First-principles data

Crystal & Space group & Functional & Energy separation between the two highest valence bands [eV] \\
\hline
Rb5H4Cl & #71 & r2SCAN+rVV10 & 0.07 \\
Ag2YTbSe4 & #35 & r²SCAN & 0.37 \\
TbSm2Na3Te6 & #12 & r2SCAN+rVV10 & 0.00 \\
PbSr2Cs3Br9 & #164 & r2SCAN+rVV10 & 0.35 \\